Computed values

- Ni$_{5}$IrZn$_{4}$ (space group P4/mmm): r2SCAN energy above hull 24 meV/atom, cohesive energy 3.81 eV/atom, states at Fermi level 0.54 per eV per atom, unenhanced Sommerfeld coefficient 12.7 mJ/(mol K²), density 10.52 g/cm³, formation energy with spin-orbit coupling -0.188 eV/atom
- Ho$_{9}$CSb$_{5}$O$_{4}$ (space group P4/n): r2SCAN (remark: 4f levels left out) energy above hull 0.0 meV/atom, states at Fermi level 0.08 per eV per atom, unenhanced Sommerfeld coefficient 3.4 mJ/(mol K²), density 8.36 g/cm³, formation energy with spin-orbit coupling -2.183 eV/atom
- Zn$_{7}$Al$_{3}$ (space group C2/m): r2SCAN energy above hull 40 meV/atom, cohesive energy 2.07 eV/atom, states at Fermi level 0.28 per eV per atom, unenhanced Sommerfeld coefficient 6.6 mJ/(mol K²), density 5.98 g/cm³
- Sr$_{2}$Pt$_{2}$Cd (space group Immm): r2SCAN energy above hull 1 meV/atom, cohesive energy 4.02 eV/atom, states at Fermi level 0.45 per eV per atom, unenhanced Sommerfeld coefficient 5.25 mJ/(mol K²), density 9.04 g/cm³, formation energy with spin-orbit coupling -0.775 eV/atom